formula  symmetry  system  method  mean linear thermal expansivity at 300 K [10⁻⁶/K]  average Grüneisen parameter at 300 K  isobaric heat capacity at 300 K [J/(mol K)]  entropy at 298.15 K [J/(mol K)]  experiment
tetragonal rutile tin(IV) oxide (SnO2)  -  -  r2SCAN  3.440  0.836  55.35  51.90  linear thermal expansion coefficient = 4.2 10⁻⁶/K (ceramic, 298 to 773 K), Grüneisen parameter = 0.88, heat capacity = 52.59 J/(mol K) (cassiterite, 298 K), standard entropy = 49 J/(mol K) (298 K)
wolframite-type ScTaO4  P2/c  -  PET-OMAD-S (machine-learned potential)  4.089  0.790  113.58  108.72  -
Al₂Pd  Fm3̄m, no. 225  -  r2SCAN  9.494  1.547  70.02  85.92  -
CsCl-type iron monosilicide (FeSi)  -  at 9 GPa  r2SCAN  6.953  1.903  41.02  34.32  FeSi (P213) at ambient pressure: linear thermal expansion coefficient = 12.7 10⁻⁶/K (293 to 1343 K), heat capacity = 47.8 J/(mol K) (298.16 K), standard entropy = 46.02 J/(mol K)